DFT results

According to DFT-HSE06, rhombohedral Li₆LaAs₃ (space group R3m) has a calculated band-gap energy of 1.6 eV.
According to mBEEF, tetragonal Hf₄RuAl (space group I422) has a calculated band-gap energy of 0.0 eV.